We ran r2SCAN on PuHF (P4/nmm) and found that its magnetization is 1.58 T and its P(EF) is 86 %.
When the chromium zinc gallium carbide Cr4ZnGaC2 (P-6m2) is calculated with r2SCAN, the magnetization is 0.058 T and the P(EF) is 34 %.
When the yttrium cobalt antimonide YCo2Sb2 (P4/nmm) is calculated with r2SCAN, the magnetization is 0.098 T and the P(EF) is -9 %.
When the Mn-Ni-Pt-Al compound MnNiPtAl (F-43m) is calculated with r2SCAN, the magnetization is 1.03 T and the P(EF) is -48 %.